- PdIrSe6 [P-1, triclinic]: r2SCAN+rVV10 unit-cell volume (Z = 1) 184.8 Å³
- Ag2Al2S2TeSe [P1, triclinic]: PET-OMat-S (machine-learned potential) unit-cell volume 197.8 Å³, number of formula units Z 1
- K2SbO3F [I4mm, tetragonal]: DFT-HSE06 cell volume V (Z = 2) 211.2 Å³, volume per atom 15.08 Å³
- Heusler YCu2In [Fm-3m, cubic]: DFT (LDA) unit-cell volume 268.5 Å³, number of formula units Z 4
- rock-salt zirconium carbide: DFT-r2SCAN volume of the conventional unit cell 104.6 Å³, number of atoms in the cell 8
- Bi4As2Se3 [P-3m1, trigonal]: r2SCAN+rVV10 conventional cell volume 252.5 Å³, number of atoms in the cell 9
- rock-salt SnSe [Fm-3m]: DFT-r2SCAN unit-cell volume (8 atoms) 217.7 Å³
- CrPd8Au2 [C2/m, monoclinic]: DFT-r2SCAN unit cell volume 336.6 Å³, number of atoms in the cell 22